Calculated properties

Compound; Space group; System; Method; Remark; Energy barrier for dissociating gaseous NH3 on the surface (r²SCAN) [eV]; Ea(NH3* dissociation, r2SCAN) [eV]; r²SCAN transition state energy for dissociative chemisorption of NH3 [eV]; NH3 dissociated-state energy with the fragments next to each other (r2SCAN meta-GGA) [eV]
NbSi; Cmcm; (010) surface; r²SCAN; on (010), next to Nb; 0.40; 1.36; 0.396; -0.87